MS-PBEl gives MoMg6 (Fm-3m) a volume of the unit cell (Z = 4) of 627.5 Å³.

DFT-r2SCAN predicts that CdAgCuGeSe2Te2 (P1) has a unit cell volume of 219.2 Å³ and a number of formula units Z of 1.

DFT-r2SCAN predicts that BeNaP (P6_3/mmc) has a volume of the conventional unit cell (Z = 2) of 101.9 Å³ and a volume per atom of 16.98 Å³.

DFT-HSE06 predicts that Ga2Al4P3Sb3 (Pmm2) has a conventional cell volume (Z = 1) of 293.7 Å³.

MACE-MPA-0 (machine-learned potential) predicts that Zn4HgSe2Te3 (R3m) has a unit cell volume (hexagonal axes, 30 atoms) of 862.9 Å³.

mBEEF predicts that Ru4FeAl3 (P4/mmm) has a cell volume V (8 atoms) of 103.2 Å³.

DFT (LDA) predicts that PtSn2NbS8 (P2/m) has a unit cell volume of 240.2 Å³ and a number of formula units Z of 1.

DFT-HSE06 gives Zn4FeLu (F-43m) a unit-cell volume (24 atoms) of 388.0 Å³.

rev-vdW-DF2 gives Ga2NiS4 (P-3m1) a unit cell volume (7 atoms) of 136.1 Å³.

rVV10 predicts that CdPb2O2Cl2 (C2/m) has a cell volume V (14 atoms) of 310.1 Å³.

r2SCAN+D3(BJ) predicts that ordered Mo0.75W0.25Se2 (Imm2) has a volume of the conventional unit cell of 491.6 Å³ and a number of atoms in the cell of 24.

PET-OMat-S (machine-learned potential) gives Pb5CdS6 (C2/m) a unit-cell volume (24 atoms) of 626.3 Å³.

DFT-PBEsol gives LiHfAl2 (Fm-3m) a cell volume of 274.6 Å³ and a number of atoms in the cell of 16.

HISS gives InAg2Ni (I4/mmm) a cell volume (8 atoms) of 131.7 Å³.

PET-OMat-S (machine-learned potential) gives Co2Ta (Fd-3m) a unit cell volume (24 atoms) of 303.1 Å³.

DFT-PBEsol gives BiSb5As3Se3 (Cm) a volume of the unit cell (24 atoms) of 600.4 Å³.